Task: estimate the r²SCAN+U result for trigonal O38TiW18 in P3, trigonal.
Answer: volume per atom 11.0 Å^3/atom

Task: estimate the r²SCAN+rVV10 result for MnSbO in P4/nmm.
Answer: largest on-site spin moment (sphere-integrated) 3.71 Bohr magnetons and energy of the lowest competing magnetic order relative to the lowest altermagnetic order -159 meV per magnetic atom

Task: estimate the r2SCAN result for the (10-10) surface of Mg4Nb2O9 in P-3c1 (ending in Mg2O2 over O, from the bulk band edges).
Answer: surface electron affinity (EA) 2.09 eV

Task: estimate the GFN1-xTB (tight binding) result for NiRu7 in P-6m2 (-1% biaxial strain in the (10-10) plane).
Answer: E(ε) − E(0) 2.720 meV atom⁻¹ and mean in-plane normal stress in the tension-positive convention -3.804 GPa

Q: What does r2SCAN give for monoclinic BaF8Y2 in C2/m, monoclinic?
A: The rms vibrational amplitude of barium along a single axis at T = 298 K is 0.092 angstrom, the rms vibrational amplitude of yttrium along a single axis at T = 298 K is 0.072 angstrom and the rms vibrational amplitude of fluorine along a single axis at T = 298 K is 0.107 angstrom.

Task: estimate the r²SCAN+U result for triclinic LaO24P6Ti4 in P1, triclinic.
Answer: energy above the convex hull 7 meV atom⁻¹ and D_calc 3.30 g/cc

Q: What does PBEsol+D3(BJ)-ATM give for L10 PtV (uniaxial strain ε = -2% along [001])?
A: The lowest zone-center optical phonon frequency (negative if imaginary) is 193.4 cm-1.

Task: estimate the r2SCAN result for tetragonal Ni2WZn in P4/mmm, tetragonal.
Answer: Fermi-level density of states g(E_F) in the presence of SOC 0.64 per eV per atom and E_coh with spin-orbit coupling 4.64 eV per atom

Q: What does r2SCAN give for Heusler-type Mn3Si?
A: The DOS near E_F (about ±0.2 eV) is 0.594 states/eV per atom, the mean Fermi speed is 2.649 10⁵ m/s, the spin polarization P close to the Fermi level is 55.17 %, the Hill shear modulus is 59.57 GPa, the Young's modulus (Voigt–Reuss–Hill average) is 157.9 GPa and the elastic constant C11 is 165.4 GPa.

Q: What does r²SCAN+U give for trigonal CaF6LiV in P312, trigonal?
A: The average Bader volume of Li is 2.9 Å3, the average Bader volume of Ca is 12.0 Å3, the average Bader volume of V is 7.6 Å3 and the average Bader volume of F is 14.8 Å3.

Task: estimate the r²SCAN+U+rVV10 result for monoclinic Ag2Cl8CrTl in P2/m, monoclinic.
Answer: volume per atom 23.5 Å^3/atom

Q: What does r²SCAN+rVV10 with HSE06 band edges give for P63/mmc Ti(10-11) on F-43m BeTe(110) (remark: this method failed a lab check: a barrier's change between two metals on one substrate)?
A: The barrier height Φ_Bn is 1.13 eV and the barrier height Φ_Bp is 1.26 eV.

Q: What does r²SCAN+rVV10 give for 119Sn Mössbauer spectroscopy of tetragonal Au4BaSb2Sn in P4/mmm, tetragonal?
A: The Sn isomer shift δ (vs. CaSnO3 or SnO2) is 2.01 mm/s and the ΔE_Q(Sn) is -0.09 mm/s.

Task: estimate the PET-OMat-S (machine-learned potential) result for tetragonal Pb4Se4TeZn in I4mm, tetragonal.
Answer: lowest zone-center optical phonon frequency (negative if imaginary) -116.6 cm-1

Q: What does r²SCAN+U+rVV10 give for triclinic CrSO4·5H2O in P-1, triclinic?
A: The principal EFG component V_zz at the S site is 0.80 ×10²¹ V/m², the η_Q(S) is 0.27, the S NQCC (absolute value) is 1.35 MHz and the highest-frequency S NQR line is 0.683 MHz.

Q: What does HSE06 give for trigonal Ag2Br9Cs3U in P-3m1, trigonal?
A: The theoretical energy gap is 1.81 eV.

Q: What does strained cells' stresses (r²SCAN+rVV10) give for monoclinic Ge2S2Se in Cc, monoclinic?
A: The P-wave modulus M as provided to AMSET is 22 GPa.

Q: What does PBEsol give for hexagonal Co3Ge2SiTi3 in P-62m, hexagonal (uniaxial strain ε = -2% along [11-20])?
A: The DOS near E_F (about ±0.2 eV) is 0.781 states/eV per atom, the maximum spin magnetic moment on a single atom is 0.000 Bohr magnetons, the E(ε) − E(0) is 3.677 meV atom⁻¹ and the uniaxial stress (+ tensile, − compressive) is -4.708 GPa.

Q: What does LDA give for Sr2AuSb in P4/mmm (remark: without LO-TO splitting)?
A: The maximum zone-center phonon frequency (no LO-TO splitting) is 162 cm-1.

Q: What does HSE06 give for an Ag_{i} center in a-Ga2O3 (mean value for the sites sampled) (remark: this method failed its lab check; a learned potential made the glass; only 1 of 6 sites gave a value)?
A: The effective correlation energy U for charge state +1 is 2.56 eV and the effective correlation energy U for charge state 0 is -1.21 eV.

Q: What does r2SCAN give for tetragonal AcAuGa6 in P4/mmm, tetragonal?
A: The λ at the reflectance dip is 720 nm and the reflectance at the dip is 56 %.

Q: What does r2SCAN give for CaScGe2 in Amm2?
A: The ρλ product along the least favorable axis is 66.5 ×10⁻¹⁶ Ω m².

Task: estimate the r2SCAN result for orthorhombic CoMnW in Imma, orthorhombic.
Answer: logarithmic derivative of the magnetic moment with respect to volume 1.65 and inverse volume compressibility 244 GPa

Q: What does r²SCAN+rVV10 give for triclinic C17H14CuN5S in P-1, triclinic?
A: The conduction-band mass along the layers is 4.0 m0, the electron DOS mass m_de is 3.5 m0, the 300 K effective density of conduction-band states N_C is 1.6e+20 per cm³, the E_CB2 − E_CB1 is 0.12 eV, the hole eff. mass is 38 m0 and the intralayer hole effective mass is 32 m0.